DFT results

HSE06 run on OsCsO₄ (I4₁/a) finished: theoretical VBM–CBM gap = 1.84 eV
r2SCAN+rVV10 run on Mo₂NbTe₆ (C2/m) finished: Fermi-level density of states = 0.058 per eV per atom
r2SCAN run on Au₁₀Pd₂Ca (Fmmm) finished: V/N = 18.7 Å³/atom
r2SCAN+rVV10 run on ZnBa₂S₃ (Pnma) finished: principal EFG component V_zz at the Zn site = -3.44 ×10²¹ V/m², (V_xx − V_yy)/V_zz at the Zn site = 0.16, Zn NQCC (absolute value) = 10.1 MHz, Zn NQR frequency ν_NQR (highest line) = 3.03 MHz
r2SCAN run on NiNbAs₂ (Pnma) finished: mass density = 8.11 g/cm3, energy relative to the most stable decomposition products = 0 meV per atom, cohesive energy = 4.75 eV per atom, DOS at E_F = 0.38 per eV per atom
r2SCAN+rVV10 run on MnRhSe₄ (P2/m) finished: average spacing between neighboring layers = 5.316 Å
HSE06 run on PSe (C2/m) finished: theoretical VBM–CBM gap = 1.40 eV
r2SCAN run on Bi₂Ga₂Au₅ (P1̄) finished: Au–Ga nearest-neighbor distance = 2.52 Å, Au–Bi nearest-neighbor distance = 2.84 Å